AuNa2P [Cmcm] / r2SCAN / formation energy per atom: -0.57 eV/atom
In4Mg2CaBa [R-3m] / r2SCAN / formation energy per atom: -0.40 eV/atom
BiHfMg [P4/nmm] / vdW-DF3-opt1 (remark: doubtful: it includes the strain energy of another functional's geometry) / formation energy per atom: -0.28 eV/atom
Hf2Zr3B10 [P6/mmm] / r2SCAN / formation energy per atom: -1.07 eV/atom
Hf6Sc13RbS32 [P2/m] / r²SCAN+rVV10 / formation energy per atom: -2.05 eV/atom
CoMn3 [P4/mmm] / r2SCAN / formation energy per atom: -0.10 eV/atom
Zr3Gd4O12 [P-1] / r2SCAN / formation energy per atom: -3.76 eV/atom
Y2MgNiO6 [P21/c] / r2SCAN / formation energy per atom: -2.85 eV/atom
Ga5Sb3S3 [Pmm2] / r²SCAN+rVV10 / formation energy per atom: -0.40 eV/atom
Cu2SiO4 [P42/nnm] / r²SCAN+U+rVV10 / formation energy per atom: -1.69 eV/atom
Nd2(C3H2O6)3·6H2O [R32] / r²SCAN+rVV10 / formation energy per atom: -1.36 eV/atom
Ir3Ge [I4/mcm] / r2SCAN / formation energy per atom: -0.09 eV/atom
Fe12P5 [R32] / r2SCAN / formation energy per atom: -0.26 eV/atom
Pt [I4/mmm] / r2SCAN / formation energy per atom: 0.00 eV/atom
half-Heusler IrHfAs [F-43m] / r2SCAN / formation energy per atom: -1.02 eV/atom
Sc5Sn4 [C2/m] / PET-MAD-S 1.6 (machine-learned potential) / formation energy per atom: -0.64 eV/atom
MnV3Ta2 [R-3m] / r²SCAN+rVV10 / formation energy per atom: -0.20 eV/atom
Ni2Ca3Si4 [C2/m] / r2SCAN / formation energy per atom: -0.59 eV/atom
Ti4CO4 [C2/m] / r2SCAN / formation energy per atom: -2.65 eV/atom
YB2C2 [P4/mbm] / r2SCAN / formation energy per atom: -0.53 eV/atom
Y5Ca [Amm2] / r2SCAN / formation energy per atom: 0.04 eV/atom
Bi2AuCuEu2 [P3m1] / r²SCAN+rVV10 / formation energy per atom: -0.71 eV/atom
RuReW [Cmcm] / r2SCAN / formation energy per atom: 0.07 eV/atom
In2Te3 [Imm2] / vdW-DF2 / formation energy per atom: -0.32 eV/atom; vs expt.: In2Te3 (F-43m): formation enthalpy -45.8 kcal/mol (298 K)
CdK2F6 [Fm-3m] / HSE06 / formation energy per atom: -1.77 eV/atom
Re4Cr3 [I4/mmm] / r²SCAN+rVV10 (remark: doubtful: it includes the strain energy of another functional's geometry) / formation energy per atom: 0.16 eV/atom
Zn2Mg7Sr3 [R-3m] / r2SCAN / formation energy per atom: -0.11 eV/atom
In2Si1.8Ge0.2O7 [C2/m], randomly substituted solid solution / r2SCAN / formation energy per atom: -2.44 eV/atom
Zr3LiC2ON [P4/mmm] / r2SCAN / formation energy per atom: -1.56 eV/atom
IrSr2C [Immm] / r²SCAN+rVV10 / formation energy per atom: -0.22 eV/atom
Ti5H6 [Immm] / r2SCAN / formation energy per atom: -0.44 eV/atom
ZrHfB4 [P6/mmm] / r2SCAN / formation energy per atom: -1.07 eV/atom